Calculated properties

Compound & Symmetry & Theory & Result \\
\hline
ZnScInTe3 & Pnma, No. 62 & r²SCAN+rVV10 & electrons per atom (filled shells, Zn 3d) 10; band centre from the valence band top (filled shells, Zn 3d) -7.58 eV; electrons per atom (filled shells, Sc 3d) 1.7; band centre from the valence band top (filled shells, Sc 3d) -2.43 eV; electrons per atom (filled shells, In 5s) 1.9; band centre from the valence band top (filled shells, In 5s) -3.59 eV \\
LiAgAt2 & P3m1, No. 156 & r²SCAN+rVV10 & electrons per atom (filled shells, Ag 4d) 9.9; band centre from the valence band top (filled shells, Ag 4d) -3.06 eV; electrons per atom (filled shells, At 6p) 5.5; band centre from the valence band top (filled shells, At 6p) -2.06 eV \\
LaAcS3 & Pnma, No. 62 & r²SCAN+rVV10 & electrons per atom (filled shells, S 3p) 4.7; band centre from the valence band top (filled shells, S 3p) -1.72 eV \\
C12H10BrNO & P-1, No. 2 & r²SCAN+rVV10 & electrons per atom (filled shells, C 2p) 2.8; band centre from the valence band top (filled shells, C 2p) -4.74 eV; electrons per atom (filled shells, H 1s) 0.7; band centre from the valence band top (filled shells, H 1s) -5.45 eV; electrons per atom (filled shells, O 2p) 4.6; band centre from the valence band top (filled shells, O 2p) -2.99 eV \\
EuH2SiO4 & I-42d, No. 122 & r2SCAN & electrons per atom (filled shells, Si 3p) 0.9; band centre from the valence band top (filled shells, Si 3p) -8.72 eV; electrons per atom (filled shells, O 2p) 5.0; band centre from the valence band top (filled shells, O 2p) -7.24 eV \\
MgHfCo2 & P4/mmm, No. 123 & r2SCAN & electrons per atom (filled shells, Hf 5d) 3.4; band centre from the Fermi level (filled shells, Hf 5d) -2.31 eV; electrons per atom (filled shells, Co 3d) 8.0; band centre from the Fermi level (filled shells, Co 3d) -1.74 eV \\
Rb3Ce2NpS6 & C2/m, No. 12 & r²SCAN+rVV10 & electrons per atom (filled shells, Rb 4p) 6.0; band centre from the valence band top (filled shells, Rb 4p) -11.91 eV; electrons per atom (filled shells, Ce 5d) 1.7; electrons per atom (filled shells, Ce 4f) 1.2; band centre from the valence band top (filled shells, Ce 4f) -0.31 eV; electrons per atom (filled shells, Np 6d) 1.9 \\
NbVSb4 & Cm, No. 8 & r2SCAN & electrons per atom (filled shells, Nb 4d) 4.5; band centre from the Fermi level (filled shells, Nb 4d) -2.27 eV; electrons per atom (filled shells, V 3d) 4.0; band centre from the Fermi level (filled shells, V 3d) -1.54 eV; electrons per atom (filled shells, Sb 5s) 1.6; band centre from the Fermi level (filled shells, Sb 5s) -9.49 eV \\